| compound | symmetry | method | field gradient Vzz (Na) [×10²¹ V/m²] | field gradient's asymmetry (Na) | quadrupole coupling size (Na) [MHz] | highest NQR line (Na) [MHz] | field gradient Vzz (Ag) [×10²¹ V/m²] | field gradient's asymmetry (Ag) |
|---|---|---|---|---|---|---|---|---|
| Hg<sub>2</sub>AgNaCl<sub>6</sub> | C2/c | r2SCAN+rVV10 | -0.42 | 0.70 | 1.06 | 0.574 | 3.79 | 0.47 |